DFT results

We ran DFT-r2SCAN on the (1 0 1) surface of SbSc2Se (Pmmn) (outermost layer SbSe, subsurface 2 Sc) and found that its Δz of surface Sb (positive away from the slab center) is 0.07 angstrom and its Δz of surface Se (positive away from the slab center) is -0.16 angstrom. When Ge2RhSe2Te2 (C2/m) is calculated with r2SCAN+rVV10, the volume per atom is 24.1 Å^3/atom. When the (1 1 0) surface of ordered Ta0.5Nb0.5W (Fm-3m) (film thickness 6.8 Å) is calculated with DFT-PBEsol, the DOS within ~0.2 eV of E_F is 0.988 states/eV per atom. We ran DFT-r2SCAN on HfMn4Nb (P-3m1) and found that its volume per atom is 15.2 Å^3/atom. We ran DFT-r2SCAN on F12ORb2Zr3 (R-3m) and found that its square root of the per-axis mean-square displacement (MSD) of Rb at 298 K is 0.141 angstrom, its square root of the per-axis mean-square displacement (MSD) of Zr at 298 K is 0.071 angstrom, its square root of the per-axis mean-square displacement (MSD) of O at 298 K is 0.082 angstrom and its square root of the per-axis mean-square displacement (MSD) of F at 298 K is 0.107 angstrom. We ran r2SCAN+rVV10 on a self-trapped electron in cristobalite-like GeSe2 (I-42d) and found that its self-trapping energy E_ST is 0.02 eV, its trap level below the conduction band edge is 0.74 eV and its distortion energy E_dist is 0.72 eV. We ran DFT-r2SCAN on BCoNZr (P4/nmm) and found that its average Bader volume per Zr atom is 11.4 Å^3, its average Bader volume per Co atom is 10.4 Å^3, its average Bader volume per B atom is 6.1 Å^3 and its average Bader volume per N atom is 12.4 Å^3. We ran HSE06+D3 on C14H24Ge2 (C2/m) and found that its calculated band gap E_g is 5.73 eV. When Nb2Ni3Si (R-3m) is calculated with DFT-PBEsol, the DOS within ~0.4 eV of E_F is 1.219 states/eV per atom. When Ge2Na2S6Zn (Cc) is calculated with DFT-HSE06, the high-frequency dielectric constant is 4.26, the optical index n is 2.06, the linear birefringence is 0.113, the sub-gap reflectivity R is 0.120 and the electronic contribution to the polarizability is 31.9 Å³ per formula unit. When 6H-perovskite Ba3O9Ru2Sm is calculated with DFT-r2SCAN, the bulk-to-shear modulus ratio is 2.68, the speed of sound (longitudinal) is 5.32 km s⁻¹, the sound velocity v_T (shear mode) is 2.66 km s⁻¹, the average sound speed v_avg is 2.98 km s⁻¹, the Θ_D is 360 K and the minimum lattice thermal conductivity is 0.97 W/m·K. We ran r2SCAN+rVV10 on a-Te53Ge27As20 (remark: a learned potential made the glass; its conductivities tend to be high) and found that its minimum thermal conductivity at room temperature (Cahill-Pohl model) is 0.27 W/m·K, its Cahill–Pohl κ_min(T → ∞) is 0.27 W/m·K, its longitudinal elastic wave speed is 2.34 km s⁻¹ and its transverse sound velocity is 1.27 km s⁻¹. When the (1 0 0) surface of ClNbO8Pb2Se2 (P2_1) (outermost layer O, subsurface Se) is calculated with DFT-r2SCAN, the surface energy σ is 0.28 J/m². We ran r2SCAN+rVV10 with HSE06 band edges on holmium replacing tin in ordered Sn0.5Ge0.5Te (R3m) (growth conditions giving the lowest defect formation energy) (remark: further charges may be stable) and found that its defect formation energy ΔH_D,q (q = +1, E_F = E_V) is 0.96 eV and its defect formation energy ΔH_D,q (q = 0, E_F = E_V) is 1.24 eV. We ran DFT-r2SCAN on AgBa2IrZn6 (Fm-3m) and found that its zinc 3d occupation number per atom is 10 and its normalized first moment of the occupied Zn 3d projected density of states about E_F is -7.47 eV. We ran DFT-PBEsol on C4GePb5 (I-4m2) (ε_biax = +1% in the (001) plane) and found that its frequency of the lowest Γ-point optical mode (negative values denote imaginary frequencies) is 29.22 cm⁻¹.